First-principles data

| Crystal | Symmetry | Case | Theory | Result |
|---|---|---|---|---|
| ordered ZnSiAs1.5P0.5 | C2 | 600 K | r2SCAN | phononic part of the thermal conductivity 9.4 W/(m·K); lattice thermal conductivity without isotope scattering 9.5 W/(m·K); lattice thermal conductivity κL for 100 nm grains 4.2 W/(m·K); lattice thermal diffusivity 4.9 mm²/s; volumetric specific heat at constant volume 1.93 MJ/(m³ K); Cv-weighted anharmonic phonon linewidth as % of frequency 1.6 |
| copper titanate | P-1 | 300 K | r2SCAN | phononic part of the thermal conductivity 9.2 W/(m·K); lattice thermal conductivity without isotope scattering 9.2 W/(m·K); lattice thermal conductivity κL for 100 nm grains 5.7 W/(m·K); lattice thermal diffusivity 3.1 mm²/s; volumetric specific heat at constant volume 3.00 MJ/(m³ K); Cv-weighted anharmonic phonon linewidth as % of frequency 2.6 |
| Ti2CsCl7 | P21/m | 600 K | r2SCAN+U+rVV10 | phononic part of the thermal conductivity 0.48 W/(m·K); lattice thermal conductivity without isotope scattering 0.49 W/(m·K); lattice thermal conductivity κL for 100 nm grains 0.46 W/(m·K); lattice thermal diffusivity 0.32 mm²/s; volumetric specific heat at constant volume 1.53 MJ/(m³ K); Cv-weighted anharmonic phonon linewidth as % of frequency 7.9 |
| La2NiPtO6 | P21/c | at 300 K | r2SCAN+U | κ_lat (a axis) 5.0 W/(m·K); b-axis lattice thermal conductivity 4.1 W/(m·K); κ_lat (c axis) 5.0 W/(m·K) |
| La3AlS6 | Cmc21 | at 300 K | r2SCAN+rVV10 | phononic part of the thermal conductivity 3.4 W/(m·K); lattice thermal conductivity without isotope scattering 3.4 W/(m·K); lattice thermal conductivity κL for 100 nm grains 1.8 W/(m·K); lattice thermal diffusivity 2.3 mm²/s; volumetric specific heat at constant volume 1.46 MJ/(m³ K); Cv-weighted anharmonic phonon linewidth as % of frequency 1.5 |
| BaLu2O4 | Pnma | at 300 K | r2SCAN | phononic part of the thermal conductivity 7.0 W/(m·K); lattice thermal conductivity without isotope scattering 7.0 W/(m·K); lattice thermal conductivity κL for 100 nm grains 4.6 W/(m·K); lattice thermal diffusivity 3.0 mm²/s; volumetric specific heat at constant volume 2.37 MJ/(m³ K); Cv-weighted anharmonic phonon linewidth as % of frequency 2.1 |
| LiRaYS3 | Cmcm | at 600 K | r2SCAN | κ_lat (a axis) 1.8 W/(m·K); b-axis lattice thermal conductivity 0.94 W/(m·K); κ_lat (c axis) 1.4 W/(m·K) |
| Sr2MgB2O6 | C2/m | 300 K | r2SCAN | phononic part of the thermal conductivity 4.5 W/(m·K); lattice thermal conductivity without isotope scattering 4.6 W/(m·K); lattice thermal conductivity κL for 100 nm grains 3.4 W/(m·K); lattice thermal diffusivity 1.8 mm²/s; volumetric specific heat at constant volume 2.48 MJ/(m³ K); Cv-weighted anharmonic phonon linewidth as % of frequency 2.2 |
| ZnFeP2O7 | P-1 | at 300 K | r2SCAN+U | phononic part of the thermal conductivity 2.5 W/(m·K); lattice thermal conductivity without isotope scattering 2.5 W/(m·K); lattice thermal conductivity κL for 100 nm grains 2.1 W/(m·K); lattice thermal diffusivity 0.99 mm²/s; volumetric specific heat at constant volume 2.48 MJ/(m³ K); Cv-weighted anharmonic phonon linewidth as % of frequency 3.1 |
| BaNiSe2O8 | R-3 | 300 K | r2SCAN+U | κ_lat (a axis) 3.1 W/(m·K); b-axis lattice thermal conductivity 3.1 W/(m·K); κ_lat (c axis) 1.9 W/(m·K) |
| VAlIn2O6 | R3 | 600 K | r2SCAN+U | phononic part of the thermal conductivity 4.1 W/(m·K); lattice thermal conductivity without isotope scattering 4.1 W/(m·K); lattice thermal conductivity κL for 100 nm grains 3.2 W/(m·K); lattice thermal diffusivity 1.2 mm²/s; volumetric specific heat at constant volume 3.56 MJ/(m³ K); Cv-weighted anharmonic phonon linewidth as % of frequency 4.4 |
| MgHfN2 | Pnma | at 600 K | r2SCAN | phononic part of the thermal conductivity 10 W/(m·K); lattice thermal conductivity without isotope scattering 10 W/(m·K); lattice thermal conductivity κL for 100 nm grains 5.7 W/(m·K); lattice thermal diffusivity 3.5 mm²/s; volumetric specific heat at constant volume 2.93 MJ/(m³ K); Cv-weighted anharmonic phonon linewidth as % of frequency 2.4 |
| Al2SnO4 | Ama2 | at 300 K | r2SCAN | phononic part of the thermal conductivity 5.4 W/(m·K); lattice thermal conductivity without isotope scattering 5.4 W/(m·K); lattice thermal conductivity κL for 100 nm grains 3.7 W/(m·K); lattice thermal diffusivity 2.6 mm²/s; volumetric specific heat at constant volume 2.07 MJ/(m³ K); Cv-weighted anharmonic phonon linewidth as % of frequency 1.6 |
| β-mercury tetraborate | - | 600 K | r2SCAN | κ_lat (a axis) 3.2 W/(m·K); b-axis lattice thermal conductivity 5.4 W/(m·K); κ_lat (c axis) 5.0 W/(m·K) |
| AuAsO4 | C2/c | at 600 K | r2SCAN | κ_lat (a axis) 5.0 W/(m·K); b-axis lattice thermal conductivity 1.8 W/(m·K); κ_lat (c axis) 4.7 W/(m·K) |
| AcPaS4 | P4/mmm | at 600 K | r2SCAN+rVV10 | κ_lat (a axis) 2.7 W/(m·K); b-axis lattice thermal conductivity 2.7 W/(m·K); κ_lat (c axis) 1.8 W/(m·K) |